First-principles data

According to DFT-r2SCAN, Sc₈CS₄ in R3̄m has a shear modulus of 53.9 GPa, an elastic modulus of 134 GPa, a Poisson's ratio ν of 0.24, a density ρ of 3.36 g/cm³, a bulk modulus of 86.3 GPa and a universal elastic anisotropy index of 0.06.
At the r2SCAN+rVV10 level, AgCuS₆ in C2/m shows a shear modulus of 12.1 GPa, an elastic modulus of 31.3 GPa, a Poisson's ratio ν of 0.29, a density ρ of 3.61 g/cm³, a bulk modulus of 23.1 GPa and a universal elastic anisotropy index of 3.3.
At the DFT-r2SCAN level, SrMgAuGe₂ in I4̄m2 shows a shear modulus of 40.2 GPa, an elastic modulus of 100 GPa, a Poisson's ratio ν of 0.25, a density ρ of 6.95 g/cm³, a bulk modulus of 66.1 GPa and a universal elastic anisotropy index of 0.14.
At the DFT-r2SCAN level, Sr₂Ti₂Sb₂OF₂ in I4/mmm shows a shear modulus of 44.1 GPa, an elastic modulus of 110 GPa, a Poisson's ratio ν of 0.24, a density ρ of 5.31 g/cm³, a bulk modulus of 68.3 GPa and a universal elastic anisotropy index of 0.38.
At the DFT-r2SCAN level, LaNi₄Zn₈ in I4/mmm shows a shear modulus of 36 GPa and an elastic modulus of 97 GPa.
At the DFT-r2SCAN level, D019 GdAl₃ shows a shear modulus of 47 GPa and an elastic modulus of 116 GPa.
At the r2SCAN+rVV10 level, HgInAsSe in R3m shows a shear modulus of 20.6 GPa, an elastic modulus of 55.0 GPa, a Poisson's ratio ν of 0.34, a density ρ of 6.83 g/cm³, a bulk modulus of 56.0 GPa and a universal elastic anisotropy index of 1.0.
At the r2SCAN+rVV10 level, RbKGeSeS₂ in C2/m shows a shear modulus of 8.9 GPa, an elastic modulus of 23.2 GPa, a Poisson's ratio ν of 0.30, a density ρ of 3.18 g/cm³, a bulk modulus of 19.6 GPa and a universal elastic anisotropy index of 3.9.
According to DFT-r2SCAN, YIn₃S₆ in R3 has a shear modulus of 26 GPa and an elastic modulus of 70 GPa.
At the DFT-r2SCAN level, Mg₂Ir₃PtSi₄ in P4̄m2 shows a shear modulus of 53.0 GPa, an elastic modulus of 145 GPa, a Poisson's ratio ν of 0.36, a density ρ of 9.80 g/cm³, a bulk modulus of 176 GPa and a universal elastic anisotropy index of 0.62.
According to DFT-r2SCAN, SrPt₂O₄ in I4₁/a has a shear modulus of 34.4 GPa, an elastic modulus of 93.6 GPa, a Poisson's ratio ν of 0.36, a density ρ of 9.62 g/cm³, a bulk modulus of 106 GPa and a universal elastic anisotropy index of 13.
According to r2SCAN+rVV10, Cs₄TlSbCl₁₂ in I4₁/amd has a shear modulus of 8.1 GPa, an elastic modulus of 20.5 GPa, a Poisson's ratio ν of 0.27, a density ρ of 3.89 g/cm³, a bulk modulus of 14.8 GPa and a universal elastic anisotropy index of 0.48.
At the DFT-r2SCAN level, La₂MgPdO₆ in P2₁/c shows a shear modulus of 76.0 GPa, an elastic modulus of 195 GPa, a Poisson's ratio ν of 0.29, a density ρ of 6.79 g/cm³, a bulk modulus of 151 GPa and a universal elastic anisotropy index of 0.23.
According to DFT-r2SCAN, MnRh₆SiAs₃ in P6̄m2 has a shear modulus of 64.7 GPa, an elastic modulus of 175 GPa, a Poisson's ratio ν of 0.36, a density ρ of 9.49 g/cm³, a bulk modulus of 202 GPa and a universal elastic anisotropy index of 0.13.
At the r2SCAN+U level, TbCrTeO₆ in P3̄1c shows a shear modulus of 80.0 GPa, an elastic modulus of 207 GPa, a Poisson's ratio ν of 0.29, a density ρ of 6.48 g/cm³, a bulk modulus of 160 GPa and a universal elastic anisotropy index of 0.52.
At the DFT-r2SCAN level, Sr2CoO4 in I4/mmm shows a shear modulus of 68 GPa and an elastic modulus of 174 GPa.